First-principles data

With r2SCAN+U, we obtain for Pb8Fe3F24 (space group P-1) a bulk modulus K of 51 GPa.
With DFT-r2SCAN, we obtain for Na3CrRh2Se6 (space group C2/m) a me* (6° from [100]) of 0.44 mₑ, an electron effective mass me* along the b direction of 0.54 mₑ and an electron effective mass in a direction tilted 6 degrees from the perpendicular to the ab plane of 0.80 mₑ.
With DFT-HSE06, we obtain for V2Os3 (space group I4/mmm) a wavenumber of the lowest-lying optical phonon at the Brillouin zone centre (negative if imaginary) of 69.94 cm⁻¹.
Calculations on the Ta(110)–Li-terminated LiAlO2(101) interface with r2SCAN+rVV10 (remark: this method failed a lab check: a work of adhesion's change between two substrates) yield a work of separation W_sep of 1.41 J/m^2, a min(W_sep, 2γ_metal) of 1.41 J/m^2 and a Young's contact angle of 120 deg.
With DFT-r2SCAN, we obtain for Al2Ge2O7 (space group P21/c) a static relative permittivity of 9.
Calculations on Na2LiSb (space group F-43m) with DFT-HSE06 yield a theoretical lowest direct bandgap of 1.637 eV, a harmonic average of the effective mass of holes over crystal directions of 0.265 mₑ, a Voigt–Reuss–Hill shear modulus of 14.00 GPa, a VRH-averaged elastic modulus E of 35.75 GPa, an elastic stiffness coefficient c11 of 37.20 GPa and an elastic stiffness coefficient c12 of 21.45 GPa.
With r2SCAN with HSE06 band edges, we obtain for a substitutional Li impurity at the Sr site in brownmillerite-type Sr2In2O5 (remark: further charges may be stable) a PL FWHM (300 K, electron capture, initial charge 0) of 0.56 eV.
Calculations on CaLaPd2Pt6B2 (space group P6/mmm) with DFT-r2SCAN yield a lightness (L*) of 80, a colour parameter a* of 0.00, a yellowness (b*) of 2 and a CIELAB chroma of 2.
With LAK, we obtain for Hf4CoP (space group P4/mcc) a theoretical band-gap energy of 0.0 eV.
With r2SCAN+rVV10 shifted to the HSE06 gap, we obtain for C11H9N5O8 (space group Cc) a n∞ of 1.95, a high-frequency dielectric constant of 3.82, an index of refraction n for 589 nm light of 2.12, a birefringence Δn at long wavelengths of 0.497, a birefringence Δn at 589 nm of 0.625 and a direct absorption edge (α = 1 μm⁻¹) of 2.53 eV.
Calculations on negative charge carriers (e⁻) in ordered In0.25Al0.75As (space group P-43m) with HSE06 + spin-orbit coupling yield a Seebeck coefficient at room temperature and a carrier concentration of 1e+18 cm⁻³ of -478 μV/K, a Seebeck coefficient at room temperature and a carrier concentration of 1e+19 cm⁻³ of -284 μV/K, a Seebeck coefficient at room temperature and a carrier concentration of 1e+20 cm⁻³ of -119 μV/K and a Seebeck coefficient at room temperature and a carrier concentration of 1e+21 cm⁻³ of -39 μV/K.
Calculations on Ca2YAgTe4 (space group P2/m) with r2SCAN+rVV10 yield a bulk modulus K of 48 GPa.
Calculations on BaCo2(P2O7)2 (space group P-1) with r2SCAN+U yield a total magnetic moment per atom of 0.0 μB per atom.
With DFT-r2SCAN, we obtain for Sc2PdSi3 (space group P6/mmm) a C_abs/V of a small sphere in water (400–700 nm) of 14 μm²/μm³ and a C_abs/V of a small sphere in water (700–1350 nm) of 5.0 μm²/μm³.
Calculations on Sc4TiMnPt6 (space group P-3m1) with PET-OMat-S (machine-learned potential) yield a formation enthalpy of -1.0 eV atom⁻¹.
Calculations on SrO2 (space group Cmcm) with DFT-PBEsol yield a wavenumber of the lowest-lying optical phonon at the Brillouin zone centre (negative if imaginary) of 105.2 cm⁻¹.
Calculations on Li3Y2ScSe6 (space group C2/m) with r2SCAN shifted to the HSE06 gap yield a theoretical E_onset − Eg of 0.93 eV, a direct absorption edge (α = 10 μm⁻¹) of 3.37 eV, a direct contribution to the absorption coefficient at 589 nm of 0.00 per μm and a maximum theoretical PV efficiency for a 0.5-micrometer-thick absorber (direct absorption only) of 2.1 %.
With r2SCAN+rVV10 shifted to the HSE06 gap, we obtain for KTl2InBr4 (space group P2/m) a n∞ of 2.12, a high-frequency dielectric constant of 4.51, an index of refraction n for 589 nm light of 2.28, a birefringence Δn at long wavelengths of 0.005, a birefringence Δn at 589 nm of 0.011 and a direct absorption edge (α = 1 μm⁻¹) of 2.41 eV.
Calculations on MgScCo2Ni2 (space group Imm2) with r2SCAN+rVV10 yield a density of states N(E) averaged over approximately EF ± 0.4 eV of 0.703 states/eV per atom, a spin polarisation near the Fermi level of -42.03 %, a largest local spin magnetic moment μ_spin of 1.656 μ_B and a mixing enthalpy with respect to F-43m MgScNi4 and F-43m MgScCo4 of 23.98 meV per atom.
Calculations on Rb2AgU3Se8 (space group Cm) with r2SCAN+rVV10 yield a net magnetization of 0.12 T and a spin polarization P at the Fermi energy of 100 %.
Calculations on CBrN (space group R3m) with MS-B86bl yield a theoretical band-gap energy of 6.0 eV.
With DFT-r2SCAN, we obtain for Ni5CuGa2 (space group Pbam) a Ga 4p PDOS per atom integrated over occupied states of 2.5 and a normalized first moment of the occupied Ga 4p projected density of states about EF of -4.30 eV.
With r2SCAN+rVV10, we obtain for KScSe2 (space group R-3m) a volume of 26 Å^3/atom.
With r2SCAN+U, we obtain for La2ScVO6 (space group P2_1/c) an unsigned quadrupole coupling constant (QCC) of Sc of 3.87 MHz, a Sc NQR frequency ν_NQR (highest line) of 0.742 MHz, a principal component of the electric field gradient at the vanadium site of -7.83 ×10²¹ V/m², a ηQ(V) of 0.37, an unsigned quadrupole coupling constant (QCC) of V of 9.85 MHz and a V NQR frequency ν_NQR (highest line) of 2.08 MHz.